Simulation summary

Task: estimate the r2SCAN result for In6Pd4Ca in I-42m.
Answer: magnitude of e²qQ/h at the Pd site 71.8 MHz and Pd NQR frequency ν_NQR (highest line) 19.9 MHz

Task: estimate the r2SCAN+rVV10 result for InBiS2 in R-3m.
Answer: magnitude of e²qQ/h at the In site 3.94 MHz, In NQR frequency ν_NQR (highest line) 0.657 MHz, EFG Vzz (S) 3.37 ×10²¹ V/m², ηQ(S) 0.00, magnitude of e²qQ/h at the S site 5.66 MHz and S NQR frequency ν_NQR (highest line) 2.83 MHz

Task: estimate the r2SCAN result for BeHf in Cmcm.
Answer: magnitude of e²qQ/h at the Be site 0.450 MHz and Be NQR frequency ν_NQR (highest line) 0.225 MHz

Task: estimate the r2SCAN result for Rh3NiMn in Pnma.
Answer: magnitude of e²qQ/h at the Ni site 3.75 MHz and Ni NQR frequency ν_NQR (highest line) 1.96 MHz

Task: estimate the r2SCAN result for Al3ZnPt4Sr2 in P-4m2.
Answer: magnitude of e²qQ/h at the Zn site 10.1 MHz and Zn NQR frequency ν_NQR (highest line) 3.03 MHz

Q: What does r2SCAN give for Al2PtEuGe in I4mm?
A: The magnitude of e²qQ/h at the Al site is 10.2 MHz and the Al NQR frequency ν_NQR (highest line) is 2.93 MHz.

Q: What does r2SCAN give for NiAg2Ba2O2Se2 in I4/mmm?
A: The magnitude of e²qQ/h at the O site is 5.85 MHz, the O NQR frequency ν_NQR (highest line) is 1.73 MHz, the EFG Vzz (Se) is 15.7 ×10²¹ V/m² and the ηQ(Se) is 0.00.

Q: What does r2SCAN give for IrTiSrO6 in P312?
A: The magnitude of e²qQ/h at the Ti site is 6.19 MHz, the Ti NQR frequency ν_NQR (highest line) is 1.33 MHz, the EFG Vzz (O) is 6.67 ×10²¹ V/m², the ηQ(O) is 0.24, the magnitude of e²qQ/h at the O site is 4.13 MHz and the O NQR frequency ν_NQR (highest line) is 1.22 MHz.

Q: What does r2SCAN give for Mo2CaSrO8 in I-4m2?
A: The magnitude of e²qQ/h at the Ca site is 1.66 MHz and the Ca NQR frequency ν_NQR (highest line) is 0.356 MHz.

Q: What does r2SCAN+U+rVV10 give for VInCs2I6 in C2/m?
A: The magnitude of e²qQ/h at the In site is 11.5 MHz, the In NQR frequency ν_NQR (highest line) is 1.77 MHz, the EFG Vzz (V) is 6.94 ×10²¹ V/m², the ηQ(V) is 0.33, the magnitude of e²qQ/h at the V site is 8.73 MHz and the V NQR frequency ν_NQR (highest line) is 1.85 MHz.

Q: What does r2SCAN give for KTiTaO5 in Pnma?
A: The magnitude of e²qQ/h at the Ti site is 5.63 MHz, the Ti NQR frequency ν_NQR (highest line) is 1.08 MHz, the EFG Vzz (Ta) is 7.81 ×10²¹ V/m², the ηQ(Ta) is 0.98, the magnitude of e²qQ/h at the Ta site is 598 MHz and the Ta NQR frequency ν_NQR (highest line) is 115 MHz.

Q: What does r2SCAN give for Zn2NbTi in P4/mmm?
A: The magnitude of e²qQ/h at the Nb site is 31.9 MHz, the Nb NQR frequency ν_NQR (highest line) is 5.31 MHz, the EFG Vzz (Zn) is -4.26 ×10²¹ V/m², the ηQ(Zn) is 0.66, the magnitude of e²qQ/h at the Zn site is 12.6 MHz and the Zn NQR frequency ν_NQR (highest line) is 3.51 MHz.

Task: estimate the r2SCAN result for Hf4C2PS in P-6m2.
Answer: magnitude of e²qQ/h at the S site 4.70 MHz and S NQR frequency ν_NQR (highest line) 2.35 MHz

Q: What does r2SCAN+rVV10 give for KIn2Sn2Br7 in Imm2?
A: The magnitude of e²qQ/h at the In site is 105 MHz, the In NQR frequency ν_NQR (highest line) is 17.5 MHz, the EFG Vzz (Sn) is -8.37 ×10²¹ V/m² and the ηQ(Sn) is 0.72.

Q: What does r2SCAN give for GaCuHf in P63mc?
A: The magnitude of e²qQ/h at the Cu site is 2.75 MHz, the Cu NQR frequency ν_NQR (highest line) is 1.37 MHz, the EFG Vzz (Ga) is 5.60 ×10²¹ V/m², the ηQ(Ga) is 0.00, the magnitude of e²qQ/h at the Ga site is 23.2 MHz and the Ga NQR frequency ν_NQR (highest line) is 11.6 MHz.

Task: estimate the r2SCAN+rVV10 result for Sc2Ba2Si2O in I4/mmm.
Answer: magnitude of e²qQ/h at the Sc site 7.03 MHz, Sc NQR frequency ν_NQR (highest line) 1.40 MHz, EFG Vzz (Si) 0.24 ×10²¹ V/m², ηQ(Si) 0.00, EFG Vzz (O) -0.61 ×10²¹ V/m² and ηQ(O) 0.00